First-principles data

Within DFT-r2SCAN, rubidium magnesium fluoride (Rb$_{6}$MgF$_{8}$) in Fm-3m is found to have a shortest Mg–F distance of 2.05 Å and a shortest Rb–F distance of 2.73 Å.
A (001)-oriented surface of Cs$_{2}$PSe$_{5}$ in P-1 (terminated by Se over Cs) was studied in r2SCAN+rVV10, where its vacuum work function equals 4.21 eV.
Ti3TaCo4Si4 in Pmm2 was studied in DFT-r2SCAN (remark: doubtful: it includes the strain energy of another functional's geometry), where its enthalpy of formation equals -0.37 eV per atom.
barium thorium nitride (BaThN$_{2}$) in P6$_{3}$/mmc was studied in DFT-r2SCAN, where its m* of holes parallel to the (001) plane equals 0.79 m_0 and its effective hole mass along the crystallographic c axis equals 0.72 m_0.
Within CHGNet 0.3.0 (machine-learned potential), lanthanum lutetium vanadium oxide (LaLuV$_{2}$O$_{8}$) in I-4m2 is found to have a lowest optical phonon frequency at Γ (imaginary shown as negative) of 85.53 cm-1.
Within DFT-HSE06, lanthanum yttrium selenide (La$_{2}$Y$_{3}$Se$_{4}$) in Immm is found to have a largest absolute integrated magnetization in any Y atomic sphere of 0.15 Bohr magnetons and a largest absolute integrated magnetization in any La atomic sphere of 0.14 Bohr magnetons.
Sr$_{3}$Ag$_{2}$Al$_{4}$ intermetallic in C2/m was studied in DFT-r2SCAN, where its avg. Bader charge (Sr) equals 1.34 e, its avg. Bader charge (Ag) equals -1.71 e and its avg. Bader charge (Al) equals -0.15 e.
CaLi$_{2}$In intermetallic in Fm-3m (in the CaAu$_{2}$In lattice) was studied in DFT-r2SCAN, where its DOS within ~0.2 eV of E$_{F}$ equals 0.608 states/eV per atom, its average Fermi velocity equals 4.385 10⁵ m/s, its polarization-averaged intraband plasma energy equals 4.256 eV and its product of resistivity and electron mean free path, averaged over directions equals 14.06 10⁻¹⁶ Ω m².
Ta at the Y position (Ta$_{\mathrm{Y}}$) in Y$_{2}$IrPt$_{3}$Al$_{4}$ intermetallic in P-4m2 (1 in every 8 substituted) was studied in DFT-PBEsol, where its ΔE$_{sub}$ equals 3.18 eV.
Pd$_{5}$AuAgIn$_{5}$ intermetallic in Cm (+1% equibiaxial strain in (100)) was studied in DFT-PBEsol, where its average volume per atom equals 20.2 A^3/atom.
lanthanum silver oxide (LaAgO) in P4/nmm was studied in SevenNet-0 (machine-learned potential), where its Voigt–Reuss–Hill shear modulus equals 9.97 GPa, its modulus of elasticity (Hill average) equals 28.26 GPa, its C11 equals 93.71 GPa, its C12 equals 45.63 GPa, its C13 equals 45.25 GPa and its C33 equals 62.65 GPa.
Within r2SCAN+DMFT at 600 K with a fixed double counting, Ni$_{3}$Rh$_{4}$ intermetallic in I4/mmm (double counting: fixed, kelvin: 600) is found to have a magnetic-ion share of the DMFT DOS at the gap edge where that share is smaller (0 if gapless or if a wide band sets the gap) of 0.00 %.
Within r2SCAN+U, barium iron platinum oxide (Ba$_{2}$FePtO$_{6}$) in Fm-3m is found to have a 400–700 nm absorption cross section per volume of a sphere in water in the small-particle limit of 8.9 μm²/μm³ and a 700–1350 nm absorption cross section per volume of a sphere in water in the small-particle limit of 2.8 μm²/μm³.
ScPt$_{4}$Al$_{3}$ intermetallic in R-3m was studied in DFT-r2SCAN, where its Sc 3d projected DOS at the Fermi level (states/eV per Sc atom) equals 0.55, its Pt 5d projected DOS at the Fermi level (states/eV per Pt atom) equals 0.13 and its Al 3p projected DOS at the Fermi level (states/eV per Al atom) equals 0.17.
Within DFT-PBEsol, Al$_{4}$PAs$_{3}$ in Amm2 is found to have a m$_{e}$* of 0.30 m_0.
Within DFT-HSE06, Al at the Zn position (Al$_{\mathrm{Zn}}$) in Zn$_{2}$GeSiN$_{4}$ in I-4 (2a (0, 0, 0)) is found to have a (1+/0) defect level above the top of the valence band of 3.96 eV and a (1+/0) defect level below the bottom of the conduction band of 0.04 eV.
Within rev-vdW-DF2, Sn5SSe5Te4 in P3m1 is found to have an enthalpy of formation of -0.23 eV per atom.
Ca$_{3}$PI$_{3}$ in I4$_{1}$32 was studied in r2SCAN+rVV10, where its B$_{0}$ equals 28 GPa.
KYCu2O4 in P4/mmm (at 600 K) was studied in DFT-r2SCAN, where its ω at 50% κ$_{ph}$ accumulation (100 nm grains) equals 116 cm-1 and its ω at 90% κ$_{ph}$ accumulation (100 nm grains) equals 348 cm-1.
calcium cobalt nickel arsenide (Ca$_{2}$CoNi$_{3}$As$_{4}$) in P-4m2 was studied in DFT-r2SCAN, where its Drude plasma energy ħΩ_p equals 3.90 eV, its RMS Fermi velocity equals 4.69 ×10⁵ m/s, its ρ·λ equals 16.5 ×10⁻¹⁶ Ω m², its minimum plasma frequency equals 2.87 eV, its maximum Drude plasma frequency equals 4.32 eV and its product of bulk resistivity and mean free path (ρ$_{0λ}$) along the optimal axis equals 13.3 ×10⁻¹⁶ Ω m².
Within r2SCAN+U+rVV10, TiOBr in Pmmn (at 600 kelvin) is found to have a lattice thermal conductivity (κ$_{l}$) along [100] of 5.0 W m⁻¹ K⁻¹, a κ$_{L}$,b of 7.0 W m⁻¹ K⁻¹ and a κ$_{L}$,c of 0.67 W m⁻¹ K⁻¹.
Na$_{3}$B$_{3}$O$_{4}$(OH)$_{4}$ in Cc was studied in DFT-r2SCAN, where its energy above the convex hull equals 1 meV atom⁻¹, its E$_{coh}$ equals 4.99 eV per atom and its mass per unit volume equals 2.29 g/cc.
C$_{4}$H$_{10}$N$_{4}$Si in P2$_{1}$ was studied in r2SCAN+rVV10, where its calculated lowest direct bandgap equals 5.58 eV.
titanium molybdenum boride (TiMo$_{2}$B$_{2}$) in P4/mbm was studied in DFT-r2SCAN, where its net spin moment equals 0.00 Bohr magnetons per atom.